Formula; Symmetry; Theory; Result
orthorhombic Ca2 La1 Pd1; #62; r2SCAN; site moments (La) 0.10 μB
triclinic Au1 Cl6 Tl1 V1; #1; r2SCAN+U+rVV10; site moments (V) 1.02 μB
Cs2TlUCl6; Pmmn; r2SCAN+U; site moments (U) 2.70 μB
monoclinic Pa2 Pu1 Rb2 Se6; #12; r2SCAN+rVV10; "site moments (Pa) 1.12 μB; site moments (Pu) 5.14 μB"
monoclinic Ca2 O6 Re1 Yb1; #14; r2SCAN; "site moments (Yb) -0.67 μB; site moments (Re) 0.80 μB"
trigonal Ce2 P3 U1; #164; r2SCAN+rVV10; "site moments (Ce) -0.84 μB; site moments (U) 2.20 μB"
monoclinic In1 Rh1 Y4; #15; r2SCAN; site moments (Rh) 0.06 μB
monoclinic Cr1 Cs2 S1 Se2; #15; r2SCAN+rVV10; "site moments (Cr) 2.07 μB; site moments (Se) -0.10 μB; site moments (S) -0.07 μB"